Simulation summary

r2SCAN with HSE06 band edges gives La_Sr in scheelite-type CrO₄Sr (Δμ at the growth limit of lowest defect ΔH_f) (remark: further charges may be stable) an energy of formation for net charge +1 with the electron chemical potential at the VBM of -2.83 eV and an energy of formation for net charge 0 with the electron chemical potential at the VBM of -0.04 eV.